DFT results

According to HSE06, hcp Cu (space group P63/mmc) has a computed energy band gap of 0.00 eV. Experimentally, Cu (Fm-3m) has a band gap of 0 eV (a metal, no gap). At the HSE06 level, Fe5O4S (space group P63/mmc) shows a computed energy band gap of 1.98 eV. At the HSE06 level, MnTh2N3 (space group Immm) shows a computed energy band gap of 0.00 eV. At the r2SCAN level, Ag1 Au3 (space group #187) shows a computed energy band gap of 0.00 eV. At the HSE06 level, Al1 H4 I1 Sr1 (space group #12) shows a computed energy band gap of 4.42 eV. At the r2SCAN-L level, Si2CGe (space group Pmc21) (-0.5% biaxial strain in the (100) plane) shows a computed energy band gap of 0.00 eV. At the DD-r2SCANH with spin-orbit coupling level, Hf3 O12 Pb4 Ti1 (space group #6) shows a computed energy band gap of 4.17 eV. At the PBE0 level, pyrite-type ruthenium disulfide (space group #205) shows a computed energy band gap of 2.54 eV. In experiments on it, the band gap is 1.4 eV. At the r2SCAN+rVV10 level, Fr1 Np1 Se3 (space group #221) shows a computed energy band gap of 0.00 eV. According to r2SCANh, Au1 Na1 O1 Rb2 (space group #123) (lattice parameters set to K<sub>2</sub>NaAuO values) has a computed energy band gap of 1.29 eV. At the HSE06 level, Al1 Sc1 Se3 (space group #62) shows a computed energy band gap of 2.64 eV. At the HSE06 level, Rb1 S1 Tl1 (space group #156) shows a computed energy band gap of 2.15 eV. According to r2SCAN, Co1 Mo2 Ru1 (space group #139) has a computed energy band gap of 0.00 eV. According to HSE06+D3(BJ), carbonyl sulfide (space group #160) has a computed energy band gap of 6.06 eV. According to DD-RSH-CAM, O12 W1 Y6 (space group #148) (under an applied pressure of 4 GPa) has a computed energy band gap of 5.46 eV. At the GW (G0W0 from HSE06) level, CsK<sub>4</sub>BaMg<sub>8</sub>Ga<sub>8</sub>(NO)F<sub>48</sub>·2H<sub>2</sub>O (space group #1) (start: HSE06) shows a computed energy band gap of 6.82 eV. At the LDA level, Fe1 Ge1 Ni6 (space group #123) (+1.6% uniaxial deformation along [001]) shows a computed energy band gap of 0.00 eV. At the HSE06 level, Ca1 Ir2 P2 (space group #154) shows a computed energy band gap of 0.72 eV. According to HSE06, P2O3 (space group P21/c) has a computed energy band gap of 5.05 eV. At the HSE06 level, La6SiS3Cl2 (space group C2/m) shows a computed energy band gap of 0.00 eV. At the HSE06 level, Ca1 Cl4 K2 (space group #55) shows a computed energy band gap of 6.58 eV. At the HSE06+D3 level, chalcopyrite magnesium germanium arsenide shows a computed energy band gap of 1.78 eV. According to HSE06, O6 Ra2 Sc1 U1 (space group #225) has a computed energy band gap of 4.04 eV. At the PBEsol level, F2 La2 O1 Se1 (space group #166) (under an applied pressure of 12 GPa) shows a computed energy band gap of 2.87 eV. At the HSE06 level, Hf3 O8 Ti1 (space group #65) (lattice parameters set to Hf<sub>3</sub>ZrO<sub>8</sub> values) shows a computed energy band gap of 3.09 eV. According to HSE06, the random-alloy phase of Al<sub>4</sub>C<sub>2.875</sub>Si<sub>0.125</sub> (space group #166) has a computed energy band gap of 1.48 eV. At the HSE06 level, Ba4 Bi2 O9 (space group #2) shows a computed energy band gap of 2.24 eV. At the r2SCAN+rVV10 level, As3 Bi1 S6 (space group #11) shows a computed energy band gap of 0.99 eV. According to revPBE0, ZnS (space group P63mc) (+2.25% uniaxial strain along [1-100]) has a computed energy band gap of 4.04 eV. In the lab, unstrained ZnS (zinc blende, F-43m) shows a band gap of 3.68 eV (direct, bulk). According to RS-DDH, AlSnTe3 (space group P-31m) (+2% biaxial strain in the (0001) plane) has a computed energy band gap of 0.65 eV. According to HSE06, Sc2AlVO6 (space group R3) has a computed energy band gap of 3.08 eV. According to HISS, Cd3GeI8 (space group R-3m) (+1% biaxial strain in the (0001) plane) has a computed energy band gap of 2.80 eV.